First-principles data

C₄₄H₃₂O₂P₂ in C2, no. 5 by r²SCAN+rVV10 => nearest neighbours (C–H) 1.08 Å, nearest neighbours (C–O) 1.36 Å, nearest neighbours (C–C) 1.37 Å, nearest neighbours (P–O) 1.66 Å
CdSnF6 in R-3, interstitial H, in the growth that favours it most by r²SCAN with HSE06 band edges (remark: further charges may be stable) => formation energy with Fermi level at valence band top (charge +1) -3.41 eV, formation energy with Fermi level at valence band top (charge -1) 7.80 eV
FeB in Cmcm, no. 63 by DFT (r2SCAN) => compliances at 0 K (S11) 3.09 1/TPa, compliances at 0 K (S22) 2.42 1/TPa, compliances at 0 K (S33) 2.44 1/TPa, compliances at 0 K (S12) -0.69 1/TPa, compliances at 0 K (S13) -0.80 1/TPa, compliances at 0 K (S23) -0.45 1/TPa
LiPu₄Ir₃ in I4/mcm, no. 140 by DFT (r2SCAN) => density 15.81 g/cm³, energy above competing phases 9 meV/atom, cohesive energy 5.07 eV/atom, states at Fermi level 1.12 per eV per atom
LiOsO₂F₂ in P2₁/c, no. 14 by DFT (r2SCAN) => electron mass (along c) 1.4 m_e, electron mass (along b) 6.5 m_e
ScMg₂Ti₄C₂ in R-3m, no. 166 by DFT (r2SCAN) => volume 16 Å³ per atom
Ni0.5Zn1.5P2O7 in C2/m, random alloy by r²SCAN+U => formation energy -2.2 eV per atom
Ca₃VBr₈ in R-3m, no. 166 by r²SCAN + SOC => orbital moments (spins along [−0.10 −0.20 1], V) -0.008 μB, orbital moments (spins along a, V) -0.008 μB
ordered Ga₀.₂Al₀.₈As in I-4m2, no. 119, [110] axis strained uniaxially by +2% by B3PW91 => calculated band gap 2.4 eV
iron (100)/titanium nitride (100) by r²SCAN+rVV10 => work of separation 3.90 J/m², shortest distance across 1.92 Å, contact potential 0.998 eV
Pb₄GeSe₃Te₂ in R3m, no. 160 by hybrid DFT (HSE06) => lowest optical phonon at the zone centre (negative if imaginary) -82.62 cm⁻¹
BaP₈ in P-1, no. 2, (010)-oriented surface, P-terminated, with BaP₂ beneath, from the bulk band edges by DFT (r2SCAN) => surface electron affinity 3.5 eV
CuNbO₃ in C2/m, no. 12, niobium vacancy, 4h position, fractional coordinates 0, 0.2, 0.5 by r²SCAN with HSE06 band edges => unpaired electrons (charge -4) 1, unpaired electrons (charge -5) 0.00
K₃Np₃HfS₈ in R-3m, no. 166 by r²SCAN+rVV10 shifted to the HSE06 gap => refractive index at 589 nm (across c) 3.16, refractive index at 589 nm (along c) 2.23
WMoSeS3 in P3m1 by r²SCAN+rVV10 => mean electron effective mass 0.67 electron masses
HfAu in P4/nmm, no. 129 by PET-OMAD-S (machine-learned potential) => bulk modulus 144 GPa
LaYO₃ in R-3, no. 148, +1.5% biaxial strain parallel to (11-20) by HSE06+BSE (remark: doubtful) => binding energy of the lowest direct exciton 0.660 eV, energy of the lowest bright exciton 5.234 eV, refractive index at 589 nm with excitons 2.076
NiInHfSe3 in Cmcm by DFT (r2SCAN) => sizes of spin moments (with spin-orbit coupling, Ni) 0.61 μB
SrCuAs in P-6m2, no. 187 by DFT (r2SCAN) => calculated band gap 0.0 eV
SrClI in P4/nmm, on the lattice of SrBrI by DFT (PBEsol) => lowest optical phonon at the zone centre (negative if imaginary) 30.31 cm⁻¹, mean electronic relative permittivity 3.903, long-wavelength refractive index (mean over directions) 1.976, birefringence (extraordinary less ordinary index) -0.011
Nb₂Ni₃Ga in Fmmm, no. 69 by DFT (r2SCAN) => mean interband ε2 from 800 to 2500 nm 42
ZrPt₂Zn₂ in I4/mmm, no. 139 by DFT (r2SCAN) => absorption of a small sphere in water (400 to 700 nm) 18 μm²/μm³, absorption of a small sphere in water (700 to 1350 nm) 5.8 μm²/μm³
V5Si in Cmmm by r²SCAN+D3(BJ) => calculated band gap 0.0 eV
Mg₂V(PO₄)(P₂O₇) in P2₁/c, no. 14 by r²SCAN+U shifted to the HSE06 gap => refractive index at long wavelengths 1.65, electronic permittivity 2.72, refractive index at 589 nm 1.67, birefringence at long wavelengths 0.043, birefringence at 589 nm 0.050, Abbe number 53